Compound & Symmetry & Case & Method & Remark & Result & observed \\
\hline
rhombohedral NiPt(BO₃)₂ & R3̄ & 300 K & r2SCAN+U & - & κL along a 36 W/(m K); phonon thermal conductivity along b 36 W/(m K); lattice part of the thermal conductivity along c 20 W/(m K) & - \\
tetragonal U₂Co₂Al & P4/mbm & - & r²SCAN & - & net spin moment 0.62 μB/atom & - \\
tetragonal CsRbHg₂F₈ & I4̄ & - & r²SCAN & - & electron effective mass in the ab plane 17 mₑ & - \\
tetragonal ZrAu₂ & I4/mmm & - & r²SCAN & - & formation enthalpy -0.64 eV atom⁻¹ & - \\
tetragonal LaGaO₂S & P4mm & - & r²SCAN & - & energy above hull (E_hull) 80 meV atom⁻¹; cohesive energy (E_coh) 5.57 eV atom⁻¹; density ρ 5.37 g/cm3 & - \\
LuAlO3 & Ia-3 & (110) surface & r²SCAN & - & surface energy 1.78 J/m² & - \\
o'-P2O5 & Pnma & - & HSE & - & theoretical E_gap 7.44 eV & P2O5 (amorphous): optical gap 8.6 eV (UV absorption edge) \\
orthorhombic Pd₆Au₅Al & Cmmm & - & r²SCAN & - & plasma frequency 5.68 eV; rms Fermi velocity ⟨v_F²⟩^(1/2) 8.59 ×10⁵ m/s; resistivity–mean free path product (ρλ) 13.6 ×10⁻¹⁶ Ω m²; lowest Drude plasma frequency 5.61 eV; maximum Drude plasma frequency 5.76 eV; electrical resistivity times electron mean free path (ρ·λ) for transport along the best axis 13.2 ×10⁻¹⁶ Ω m² & - \\
triclinic Ag₂Cl₁₃ & P1̄ & - & r2SCAN+rVV10 & - & bulk elastic modulus 13 GPa & - \\
cubic SrGe₂S₅ & Fd3̄m & - & r2SCAN+rVV10 shifted to the HSE06 gap & - & photon energy at which the direct absorption coefficient reaches 10 μm⁻¹ 3.99 eV; α at 589 nm (direct transitions only) 0.00 per μm; theoretical maximum power conversion efficiency of a 0.5 μm thick solar cell from direct absorption 1.2 % & - \\
ZrAl3-type Pd3In & I4/mmm & +2% uniaxial strain along [001] & r2SCAN+SOC & - & density of electronic states g(E) within roughly 0.2 eV on either side of the Fermi level 0.322 states/eV per atom; strain energy per atom 1.428 meV atom⁻¹; applied uniaxial stress (σ > 0 for tension) 1.439 GPa & - \\
Sc4TaRh5 & P4/mmm & - & r²SCAN & - & real permittivity ε′ at 633 nm -3.9; Im(ε) at 633 nm 11 & - \\
orthorhombic Ba₂MgSbAs & Cmc2₁ & - & r2SCAN+rVV10 and r2SCAN & signs depend on the cell's orientation & piezo coefficient d15 -3.6 pC/N; piezo coefficient d24 -16.4 pC/N; piezo coefficient d31 -4.2 pC/N; piezo coefficient d32 -27.4 pC/N; piezo coefficient d33 42.0 pC/N & - \\
RuIr2Zn & P4/mmm & - & r²SCAN & - & imaginary part of the interband dielectric function at 0.5 eV 89; imaginary part of the interband dielectric function at 0.75 eV 71; imaginary part of the interband dielectric function at 1 eV 76; imaginary part of the interband dielectric function at 1.25 eV 64; imaginary part of the interband dielectric function at 1.5 eV 41; imaginary part of the interband dielectric function at 2 eV 28 & - \\
monoclinic Sr₃Ni₄Ga₂ & C2/m & - & r²SCAN & - & DOS at the Fermi level 0.56 per eV per atom & - \\
monoclinic SnGe₂S₆ & C2/c & - & r2SCAN+rVV10 & - & mean net atomic charge of Sn from Bader analysis 1.59 e; mean net atomic charge of Ge from Bader analysis 1.43 e; mean net atomic charge of S from Bader analysis -0.74 e & - \\
Cu2SiTe3 & Cc & - & HSEsol & - & formation enthalpy -0.18 eV atom⁻¹ & - \\
tetragonal Ni₅Zn₂Al & I4/mmm & - & r²SCAN & - & bulk elastic modulus 185 GPa & - \\
AgPtAsS2 & Cmc21 & - & r2SCAN + spin-orbit coupling & The undoped crystal's own electrons and holes change the coefficient by 10 μV/K or more up to 10¹⁸ per cm³ at 300 K, up to 10¹⁹ at 600 K and up to 10²⁰ at 900 K, and the second set's often at heavier doping and lower temperature too. Those values, of which some even have their sign reversed, hang on the gap, and on giving electrons and holes the same relaxation time. r2SCAN usually makes a gap too narrow. HSE06 gives these bands a gap of 0.69 eV & σc/τ (undoped, 300 K) 0.027 ×10¹⁸ per Ω m s; σc/τ (undoped, 600 K) 0.54 ×10¹⁸ per Ω m s; σc/τ (undoped, 900 K) 2.0 ×10¹⁸ per Ω m s & - \\
tetragonal Sc₄Au₅Zn & P4/mmm & - & r²SCAN & - & 3d orbital population per Sc atom (occupied states) 1.9; DOS-weighted average of E − EF over occupied Sc 3d states -2.57 eV; 5d orbital population per Au atom (occupied states) 9.6; DOS-weighted average of E − EF over occupied Au 5d states -5.23 eV; 3d orbital population per Zn atom (occupied states) 10; DOS-weighted average of E − EF over occupied Zn 3d states -7.82 eV & - \\
YZrPSe & R3m & - & r²SCAN & - & real permittivity ε′ at 633 nm 0.28; Im(ε) at 633 nm 9.3 & - \\
C30H30N2O16Tm2 & P-1 & - & r2SCAN+rVV10 & - & formation enthalpy -0.67 eV atom⁻¹ & - \\
orthorhombic HfTi₄N₆ & Cmcm & - & r²SCAN & - & density of states at the Fermi level with spin-orbit coupling 0.33 per eV per atom; cohesive energy Ec including the spin-orbit interaction 6.68 eV atom⁻¹ & - \\
cubic HfIn₃N₄ & Pm3̄m & (110) plane strained biaxially by +1.6% & TPSS & - & density of electronic states g(E) within roughly 0.2 eV on either side of the Fermi level 0.270 states/eV per atom; strain energy per atom 4.633 meV atom⁻¹; average in-plane normal stress (+ tensile, − compressive) 4.013 GPa & - \\